cesium hydrosulfide (CsSH) [I4/m]; r2SCAN+rVV10; vibrational entropy at 50 K: 21.6 J/(mol K); vibrational entropy at 100 K: 47.7 J/(mol K); vibrational entropy at 200 K: 81.6 J/(mol K); vibrational entropy at 298 K: 104.4 J/(mol K); vibrational entropy at 600 K: 148.2 J/(mol K); vibrational entropy at 1000 K: 182.4 J/(mol K)
Cu5Sn4 with 6/12 of the Sn sublattice occupied by Al; r²SCAN; volume change relative to the constituent elements: -2.27 %; formation enthalpy ΔHf: -0.104 eV/atom; energy relative to the lowest-energy decomposition products: 0.068 eV/atom